- chromium(110)–α-In2Se3 monolayer (tetrahedral indium down) interface: r²SCAN+rVV10 (remark: the sheet didn't stay whole) unrelaxed work of separation W_sep 5.48 J/m2, interlayer spacing at the contact 1.86 Å, WF of the contact 5.01 eV, vacuum-level shift ΔE_vac upon sheet adsorption 0.491 eV
- monolayer PtSe2 on W(111): r²SCAN+rVV10 (remark: the sheet didn't stay whole) unrelaxed work of separation W_sep 3.75 J/m2, interlayer spacing at the contact 1.71 Å, WF of the contact 4.22 eV, vacuum-level shift ΔE_vac upon sheet adsorption 0.917 eV
- cobalt(10-10)–arsenene monolayer interface: r²SCAN+rVV10 (remark: the sheet didn't stay whole) unrelaxed work of separation W_sep 1.918 J/m2, interlayer spacing at the contact 1.913 Å, WF of the contact 4.800 eV, vacuum-level shift ΔE_vac upon sheet adsorption -0.399 eV
- monolayer MoSSe (S side down) on Sc(0001): r²SCAN+rVV10 (remark: the sheet didn't stay whole) unrelaxed work of separation W_sep 3.09 J/m2, interlayer spacing at the contact 1.75 Å, WF of the contact 3.85 eV, vacuum-level shift ΔE_vac upon sheet adsorption 0.390 eV
- palladium(111)–tin disulfide monolayer interface: r²SCAN+rVV10 unrelaxed work of separation W_sep 1.925 J/m2, interlayer spacing at the contact 2.001 Å, WF of the contact 5.319 eV, vacuum-level shift ΔE_vac upon sheet adsorption -0.023 eV
- rhenium(0001)–molybdenum ditelluride monolayer interface: r²SCAN+rVV10 unrelaxed work of separation W_sep 1.327 J/m2, interlayer spacing at the contact 2.649 Å, WF of the contact 5.177 eV, vacuum-level shift ΔE_vac upon sheet adsorption -0.953 eV
- magnesium(0001)–molybdenum disulfide monolayer interface: r²SCAN+rVV10 unrelaxed work of separation W_sep 0.646 J/m2, interlayer spacing at the contact 2.65 Å, WF of the contact 3.95 eV, vacuum-level shift ΔE_vac upon sheet adsorption 0.702 eV
- platinum(111)–tin selenide monolayer interface: r²SCAN+rVV10 (remark: the sheet didn't stay whole) unrelaxed work of separation W_sep 1.89 J/m2, interlayer spacing at the contact 2.31 Å, WF of the contact 5.86 eV, vacuum-level shift ΔE_vac upon sheet adsorption -1.63 eV
- monolayer ZrS2 on Ta(100): r²SCAN+rVV10 (remark: the sheet didn't stay whole) unrelaxed work of separation W_sep 3.18 J/m2, interlayer spacing at the contact 1.75 Å, WF of the contact 3.97 eV, vacuum-level shift ΔE_vac upon sheet adsorption 1.25 eV
- platinum(111)–germanium selenide monolayer interface: r²SCAN+rVV10 (remark: the sheet didn't stay whole) unrelaxed work of separation W_sep 2.49 J/m2, WF of the contact 5.85 eV, vacuum-level shift ΔE_vac upon sheet adsorption -1.26 eV
- indium(101)–α-In2Se3 monolayer (octahedral indium down) interface: r²SCAN+rVV10 unrelaxed work of separation W_sep 0.532 J/m2, interlayer spacing at the contact 2.94 Å, WF of the contact 3.98 eV
- gold(111)–bismuth oxybromide monolayer interface: r²SCAN+rVV10 unrelaxed work of separation W_sep 0.383 J/m2, interlayer spacing at the contact 3.17 Å, WF of the contact 5.33 eV, vacuum-level shift ΔE_vac upon sheet adsorption -0.565 eV
- monolayer HfS2 on Ta(110): r²SCAN+rVV10 (remark: the sheet didn't stay whole) unrelaxed work of separation W_sep 2.820 J/m2, interlayer spacing at the contact 1.95 Å, WF of the contact 4.988 eV, vacuum-level shift ΔE_vac upon sheet adsorption -0.015 eV
- monolayer PdSe2 on NbSe2: r²SCAN+rVV10 unrelaxed work of separation W_sep 0.306 J/m2, interlayer spacing at the contact 3.096 Å, WF of the contact 5.785 eV, vacuum-level shift ΔE_vac upon sheet adsorption -0.351 eV
- indium(101)–WSSe monolayer (Se side down) interface: r²SCAN+rVV10 unrelaxed work of separation W_sep 0.392 J/m2, interlayer spacing at the contact 3.351 Å, WF of the contact 3.901 eV, vacuum-level shift ΔE_vac upon sheet adsorption 0.788 eV
- palladium(100)–WSSe monolayer (S side down) interface: r²SCAN+rVV10 unrelaxed work of separation W_sep 1.514 J/m2, interlayer spacing at the contact 2.236 Å, WF of the contact 5.167 eV, vacuum-level shift ΔE_vac upon sheet adsorption -0.947 eV